Calculated properties

Within HSE06 hybrid DFT, Ba₃Fe₂O₆ (P2₁/c) is found to have a cell volume V (Z = 2) of 415.6 Å³. HfZr₂TiN₄ (Fmmm) was studied in r2SCAN meta-GGA, where its volume of the conventional unit cell equals 727.4 Å³ and its number of formula units Z equals 8. ZrTi₂Pt₉ (P4/mmm) was studied in r2SCAN meta-GGA, where its unit cell volume equals 185.6 Å³ and its number of formula units Z equals 1. KNi₂Se₂ (I4/mmm) was studied in SevenNet-l3i5 (machine-learned potential), where its cell volume equals 204.3 Å³, its number of formula units Z equals 2 and its volume per atom equals 20.43 Å³.